(110) tetragonal Mg₃RhSc₄ surface (space group P4/mmm), slab thickness = 9.2 Å by GGA-PBEsol → electron work function 3.57 eV
ScSe2Br2 (space group P-1) by r2SCAN+rVV10 → E_above_hull 90 meV per atom, crystal binding energy relative to isolated atoms 3.80 eV/atom, crystallographic density D_x 4.14 g/cm³
Sb2S3 (space group P21/m) by r2SCAN + spin-orbit coupling (remark: The undoped crystal's own electrons and holes change the coefficient by 10 μV/K or more up to 10¹⁸ per cm³ at 900 K, and the second set's often at heavier doping and lower temperature too. Those values hang on the gap, and on giving electrons and holes the same relaxation time. r2SCAN usually makes a gap too narrow) → undoped Seebeck coefficient at 600 K -132 μV K⁻¹, undoped Seebeck coefficient at 900 K -107 μV K⁻¹
monoclinic Se₅Si₂Sr₂ (space group P2₁/c), vacant Se site, reduced coordinates (0.09, 0.08, 0.94), position 4e by r2SCAN+rVV10 with HSE06 band edges (remark: further charges may be stable) → ZPL of the conduction-band-to-defect transition (initial charge state +2) 1.96 eV, lattice relaxation energy for electron capture by the +2 charge state 0.92 eV, average phonon energy for electron capture in charge state +2 17 meV, lower-bound estimate of the Huang–Rhys parameter S for electron trapping in charge state +2 53.3, classical electron capture barrier for charge state +2 0.30 eV, free-to-bound emission peak (radiative electron capture, initial q = +2) 1.04 eV
trigonal LiMgPSZn (space group P3m1) by GGA-PBEsol → compression modulus 68 GPa
monoclinic Br₃Rh (space group C2/m) by HSE → computed monolayer band gap 2.92 eV
hexagonal FLaSe (space group P6₃/mmc), p-type conduction by r2SCAN + spin-orbit coupling → peak thermoelectric power factor per relaxation time at 300 K 6.4 ×10¹⁰ W/(m K² s), peak thermoelectric power factor per relaxation time at 600 K 17 ×10¹⁰ W/(m K² s), peak thermoelectric power factor per relaxation time at 900 K 31 ×10¹⁰ W/(m K² s)
hexagonal Fe₆Ge₆Li (space group P6/mmm) by r²SCAN → crystallographic density D_x 7.31 g/cm³, E_compound − E_competing phases 3 meV per atom, crystal binding energy relative to isolated atoms 4.16 eV/atom, electronic DOS g(E_F) 0.41 per eV per atom; vs observed: Fe6Ge6Li (hexagonal, P6/mmm): density = 7.21 g/cm³ (directly measured, not X-ray density)